crystal  symmetry  functional  remark  result
GaAlSb2  P3m1  PBEsol+D3(BJ)  -  volume of the conventional unit cell 223.2 Å³; number of atoms in the cell 8
GaAl2P2As  I-4m2  r2SCAN  -  volume of the conventional unit cell (Z = 2) 256.1 Å³
AgInCuSn  Pm  PBEsol  -  volume of the conventional unit cell (8 atoms) 152.8 Å³
Ni3In  P63/mmc  PBEsol  -  volume of the conventional unit cell 100.0 Å³; number of atoms in the cell 8; volume per atom 12.50 Å³
ScPd2AgGa2  P-3m1  r2SCAN  -  volume of the conventional unit cell 98.14 Å³; number of formula units Z 1
SrLaAgS3  Pnma  r2SCAN  -  volume of the conventional unit cell (Z = 4) 575.0 Å³; volume per atom 23.96 Å³
A15 V3Au  Pm-3n  mBEEF  -  volume of the conventional unit cell 111.9 Å³; number of formula units Z 2
Y4In3GaO12  P-1  PBEsol  -  volume of the conventional unit cell 247.9 Å³; number of formula units Z 1; volume per atom 12.39 Å³
Ca3TlN  Pm-3m  r2SCAN  -  volume of the conventional unit cell 118.8 Å³; number of formula units Z 1
Fe2Ni3Ag  P4/mmm  r2SCAN  doubtful: it relaxed to a cell whose proportions differ from the given one's by over 8%  volume of the conventional unit cell (Z = 1) 73.49 Å³
MgCoB2O5  P-1  r2SCAN+U  -  volume of the conventional unit cell 172.8 Å³; number of formula units Z 2
Pb3P2Se6  P-3  r2SCAN  -  volume of the conventional unit cell (11 atoms) 317.7 Å³
Pb6S5Se  P-3m1  PBE  -  volume of the conventional unit cell (12 atoms) 330.3 Å³
Li4MgZnCd2As4  I-42m  LDA  -  volume of the conventional unit cell (24 atoms) 444.1 Å³
Sr2MgCd2  Immm  r2SCAN  -  volume of the conventional unit cell 324.2 Å³; number of formula units Z 2
SnGe2SiO8  Immm  r2SCAN+rVV10  -  volume of the conventional unit cell 230.5 Å³; number of formula units Z 2